r²SCAN gives Eu2IrGa3 in P63/mmc a hull distance of 0.0 meV per atom, an atomisation energy per atom of 4.03 eV atom⁻¹, a D(E<sub>F</sub>) of 0.81 per eV per atom, a γ<sub>band</sub> of 11.52 mJ/(mol K²), a volumetric mass density of 9.85 g/cm3 and a SOC-corrected formation energy of -0.702 eV atom⁻¹.
r2SCAN+rVV10 predicts that Mn2PaSe6 in C2/m has a hull distance of 85 meV per atom, an atomisation energy per atom of 4.29 eV atom⁻¹, a D(E<sub>F</sub>) of 0.47 per eV per atom, a γ<sub>band</sub> of 9.90 mJ/(mol K²), a volumetric mass density of 6.16 g/cm3 and a SOC-corrected formation energy of -0.963 eV atom⁻¹.
r2SCAN+rVV10 gives Se<sub>4</sub>TaTi in P2/m a hull distance of 10 meV per atom, an atomisation energy per atom of 5.12 eV atom⁻¹, a D(E<sub>F</sub>) of 0.37 per eV per atom, a γ<sub>band</sub> of 5.28 mJ/(mol K²), a volumetric mass density of 6.65 g/cm3 and a SOC-corrected formation energy of -1.110 eV atom⁻¹.
r²SCAN predicts that Ge<sub>4</sub>Ir<sub>4</sub>LaSr in P4/mmm has a hull distance of 14 meV per atom, an atomisation energy per atom of 5.75 eV atom⁻¹, a D(E<sub>F</sub>) of 0.38 per eV per atom, a γ<sub>band</sub> of 9.1 mJ/(mol K²), a volumetric mass density of 11.34 g/cm3 and a SOC-corrected formation energy of -0.762 eV atom⁻¹.
r²SCAN gives YHf2Cu6 in P6/mmm a hull distance of 82 meV per atom, an atomisation energy per atom of 4.59 eV atom⁻¹, a D(E<sub>F</sub>) of 0.59 per eV per atom, a γ<sub>band</sub> of 12.60 mJ/(mol K²), a volumetric mass density of 9.72 g/cm3 and a SOC-corrected formation energy of -0.121 eV atom⁻¹.
r²SCAN gives DyNiC2 in Amm2, #38 a hull distance of 0.0 meV per atom, a D(E<sub>F</sub>) of 0.27 per eV per atom, a γ<sub>band</sub> of 2.52 mJ/(mol K²) and a volumetric mass density of 8.48 g/cm3.
r²SCAN gives BaIn<sub>4</sub>MgPd<sub>2</sub> in Amm2 a hull distance of 110 meV per atom, an atomisation energy per atom of 3.22 eV atom⁻¹, a D(E<sub>F</sub>) of 0.30 per eV per atom, a γ<sub>band</sub> of 5.68 mJ/(mol K²) and a volumetric mass density of 7.33 g/cm3.
r²SCAN gives FeZn<sub>2</sub>Zr<sub>3</sub> in Cmmm a hull distance of 46 meV per atom, an atomisation energy per atom of 4.33 eV atom⁻¹, a D(E<sub>F</sub>) of 0.56 per eV per atom, a γ<sub>band</sub> of 7.92 mJ/(mol K²) and a volumetric mass density of 7.12 g/cm3.